First-principles data

## C4H12F3FeN2O4S (P-1)
r2SCAN+rVV10 results
mean-field ordering temperature: 196 K
Curie–Weiss temperature: -203 K
magnon band width: 20 meV

## Ag3PS4 (silver thiophosphate) (Pmn21)
r²SCAN results
remark: signs depend on the cell's orientation
piezoelectric modulus e15: 0.16 C m⁻²
piezoelectric modulus e24: 0.22 C m⁻²
piezoelectric modulus e31: 0.11 C m⁻²
piezoelectric modulus e32: 0.31 C m⁻²
piezoelectric modulus e33: -0.79 C m⁻²

## Mo2AlC MAX phase (P63/mmc)
r²SCAN results
imaginary dielectric function ε2 (interband only) at 3 eV: 19
imaginary dielectric function ε2 (interband only) at 5 eV: 9.5

## CaMg2N2 (calcium magnesium nitride) (P-3m1)
r²SCAN results
dominant Raman mode frequency: 345 cm⁻¹
area percentage of the strongest Raman peak: 51
scattering efficiency of the strongest Raman line: 130 ×10⁻⁹ per cm per sr
differential Raman cross section per unit volume summed over all lines: 250 ×10⁻⁹ per cm per sr
orientationally averaged clamped-ion permittivity: 5.16

## magnesium cadmium sulfide (MgCdS2), thin film exposing the (010) face, with a thickness of about 13 Å
r²SCAN results
CBM depth below vacuum: 3.8 eV

## indium gallium arsenide (InGa6As7) (R3m)
r²SCAN results
cell volume per atom: 24 Å^3/atom

## DyCuOSe (P4/nmm)
r²SCAN results
remark: 4f levels left out
energy above the convex hull: 10 meV/atom
ρ: 8.20 g/cm³

## ZrGeO4 (zirconium germanate) (Cmmm)
r²SCAN results
maximum first-shell bond length around zirconium: 2.119 Å

## lithium promethium dysprosium selenide (Li4PmDy3Se8) (R-3m)
r2SCAN shifted to the HSE06 gap results
remark: 4f levels left out
computed E_onset − Eg: 1.06 eV
photon energy at which the direct absorption coefficient reaches 10 μm⁻¹: 3.42 eV
α_direct at λ = 589 nm: 0.00 per μm
theoretical maximum power conversion efficiency of a 0.5 μm thick solar cell from direct absorption: 2.3 %

## Ba2FeNbO6 (P4/mmm), started as Cm
GGA-PBEsol results
cell volume per atom: 13 Å^3/atom

## Ti-Cu-Al compound TiCu2Al (Fm-3m), under biaxial strain of -1% in the (110) plane
r²SCAN results
lowest ω_opt(Γ) (< 0 if imaginary): 142.1 cm⁻¹

## cesium rubidium chloride (Cs4RbCl5) (Immm)
r2SCAN+rVV10 results
electron effective mass along [100]: 0.42 m_e
me* along b: 0.42 m_e
electron effective mass along [001]: 0.43 m_e

## Tl2CS3 (thallium(I) trithiocarbonate) (C2/c), CB electrons
HSE06 + SOC results
maximum PF/τ at 300 K: 13 ×10¹⁰ W/(m K² s)
maximum PF/τ at 600 K: 29 ×10¹⁰ W/(m K² s)
maximum PF/τ at 900 K: 37 ×10¹⁰ W/(m K² s)

## Bi2Cu2O2TeS (P4mm)
r²SCAN results
elastic tensor component C11: 151 GPa
elastic tensor component C12: 54.8 GPa
elastic tensor component C13: 55.9 GPa
elastic tensor component C33: 101 GPa
elastic tensor component C44: 23.6 GPa
elastic tensor component C66: 41.9 GPa

## Ag2In2SiSe6 (Cc)
HSE06 + SOC results
intrinsic S at 900 K: -648 μV K⁻¹

## YCuOSe (P4/nmm), O vacancy, in the growth that favours it most
r2SCAN with HSE06 band edges results
remark: further charges may be stable
energy of formation for net charge +2 with the electron chemical potential at the VBM: 0.36 eV
energy of formation for net charge +1 with the electron chemical potential at the VBM: 1.32 eV
energy of formation for net charge 0 with the electron chemical potential at the VBM: 3.03 eV

## Ba-Sr-Zn compound BaSr3Zn (C2/m)
r²SCAN results
Drude plasma energy ħΩ_p: 1.53 eV
√⟨v_F²⟩: 2.62 ×10⁵ m/s
ρλ: 60.5 ×10⁻¹⁶ Ω m²
lowest plasma frequency ωp: 1.26 eV
max. plasma freq.: 1.73 eV
ρλ along the most favorable axis: 47.2 ×10⁻¹⁶ Ω m²

## Ni(110)/TmNiSb(110)
r2SCAN+rVV10 results
remark: this method failed a lab check: work of separation
ideal work of separation (W_sep): 3.21 J m-2

## η-AuSn4 (Ccce), (001) surface, 9.8 Å film
GGA-PBEsol results
work function Φ: 4.4 eV

## amorphous Si3N4, interstitial Co
HSE results
remark: this method missed its lab check in oxides; a learned potential made the glass
standard deviation over sites of the vertical charge transition level above the VBM, charge +2 to +1: 0.44 eV
standard deviation over sites of the vertical charge transition level above the VBM, charge +1 to +2: 0.24 eV

## silver palladium telluride (AgPd2Te3) (P-3m1)
r²SCAN results
Ag 4d partial density of states at the Fermi level per eV per Ag atom: 0.034
Pd 4d partial density of states at the Fermi level per eV per Pd atom: 0.081
Te 5s partial density of states at the Fermi level per eV per Te atom: 0.009
Te 5p partial density of states at the Fermi level per eV per Te atom: 0.31

## magnesium manganese niobium oxide (Mg2MnNb2O8) (C2/c), 600 K
r2SCAN+U results
lattice thermal conductivity κL of an individual 100 nm crystallite along the a axis: 2.0 W/(m·K)
grain-interior phonon thermal conductivity parallel to b at 100 nm grain size: 2.3 W/(m·K)
lattice thermal conductivity κL of an individual 100 nm crystallite along the c axis: 3.0 W/(m·K)

## Ti6IrBi (Pm-3), +1.5% biaxial strain in the (001) plane
GGA-PBEsol results
lowest ω_opt(Γ) (< 0 if imaginary): 90.34 cm⁻¹

## MoSe2(0001) on top of CaMg2Sb2(10-11)
r2SCAN+rVV10 with HSE06 band edges results
valence band offset of MoSe2 with respect to CaMg2Sb2: -1.17 eV
conduction band offset of MoSe2 with respect to CaMg2Sb2: -0.95 eV